Computed values

Crystal & Symmetry & System & Theory & Result & experiment \\
\hline
MgZr7H16 & Fm-3m & - & r2SCAN & minimum Mg–H interatomic distance 2.06 Å; minimum Zr–H interatomic distance 2.07 Å & - \\
Ta-Zn compound Ta5Zn & P-62m & - & r2SCAN & volume per atom 17.8 Å^3/atom & - \\
ordered Rb1.5Na0.5CuCl4 & C2/m & - & r2SCAN+rVV10 & formation energy per atom -1.60 eV per atom & - \\
ordered W0.5Mo0.5SeS & P-6m2 & - & r2SCAN+rVV10 & energy above the ground-state hull 13 meV atom⁻¹; crystal binding energy relative to isolated atoms 5.15 eV per atom; ρ_calc 7.19 g cm⁻³; energy of formation including the spin-orbit interaction -0.808 eV per atom & - \\
RuIrF6 (ruthenium iridium fluoride) & R-3 & at 300 K & r2SCAN & Λ_median of heat-carrying phonons 55 nm; median phonon group velocity (heat-carrying modes) 3.2 km/s; median τ of heat-carrying phonons 15 ps & - \\
W3FeB4 & Pmm2 & - & r2SCAN & elastic modulus c11 586 GPa; elastic modulus c12 201 GPa; elastic modulus c13 192 GPa; elastic modulus c22 533 GPa; elastic modulus c23 222 GPa; elastic modulus c33 548 GPa & - \\
NbWB2 (niobium tungsten boride) & Amm2 & - & r2SCAN & volume per atom 10.8 Å^3/atom & - \\
spinel ZnGa2O4 & Fd-3m & - & PBE & a 8.448 Å & a = 8.334 Å (spinel, single crystal, 298 K) \\